Formula; Symmetry; Method; Result
V4AuC2As; P-6m2; r2SCAN meta-GGA; "(V_xx − V_yy)/V_zz at the C site 0.00; V_zz at the As nucleus -10.6 ×10²¹ V/m²; (V_xx − V_yy)/V_zz at the As site 0.00; size of the As NMR quadrupolar coupling C_Q 80.0 MHz; maximum arsenic nuclear quadrupole resonance (NQR) frequency 40.0 MHz"
Sr6PtBi2; P-62m; r2SCAN+rVV10; (V_xx − V_yy)/V_zz at the Bi site 0.00
LaScPt; P4/nmm; r2SCAN meta-GGA; "(V_xx − V_yy)/V_zz at the La site 0.00; V_zz at the Sc nucleus 2.03 ×10²¹ V/m²; (V_xx − V_yy)/V_zz at the Sc site 0.00"
LiLaPdGe2; I-4m2; r2SCAN meta-GGA; "(V_xx − V_yy)/V_zz at the Pd site 0.00; size of the Pd NMR quadrupolar coupling C_Q 9.28 MHz; maximum palladium nuclear quadrupole resonance (NQR) frequency 2.78 MHz; V_zz at the Ge nucleus 5.83 ×10²¹ V/m²; (V_xx − V_yy)/V_zz at the Ge site 0.63; size of the Ge NMR quadrupolar coupling C_Q 27.6 MHz"
NiPd6Au2; C2/m; r2SCAN meta-GGA; (V_xx − V_yy)/V_zz at the Ni site 0.25
TlCr2OsO8; Cmmm; r2SCAN+U; "(V_xx − V_yy)/V_zz at the Tl site 0.62; V_zz at the Cr nucleus 3.19 ×10²¹ V/m²; (V_xx − V_yy)/V_zz at the Cr site 0.49; size of the Cr NMR quadrupolar coupling C_Q 11.6 MHz; maximum chromium nuclear quadrupole resonance (NQR) frequency 6.02 MHz"
RaFeOsO6; P312; r2SCAN+U; "(V_xx − V_yy)/V_zz at the Ra site 0.00; V_zz at the Fe nucleus -0.66 ×10²¹ V/m²; (V_xx − V_yy)/V_zz at the Fe site 0.00; V_zz at the O nucleus 6.34 ×10²¹ V/m²; (V_xx − V_yy)/V_zz at the O site 0.70"
MoFeNiPt; I-4m2; r2SCAN meta-GGA; "(V_xx − V_yy)/V_zz at the Mo site 0.00; V_zz at the Fe nucleus 3.58 ×10²¹ V/m²; (V_xx − V_yy)/V_zz at the Fe site 0.00"
Ba8AsN2; C2/m; r2SCAN+rVV10; "(V_xx − V_yy)/V_zz at the As site 0.49; (V_xx − V_yy)/V_zz at the N site 0.14"
TmPt2Si2; I4/mmm; r2SCAN meta-GGA; (V_xx − V_yy)/V_zz at the Si site 0.00
Co2RhIr; P4mm; r2SCAN meta-GGA; (V_xx − V_yy)/V_zz at the Rh site 0.00
Ba4HfIr3O12; R-3m; r2SCAN meta-GGA; (V_xx − V_yy)/V_zz at the Hf site 0.00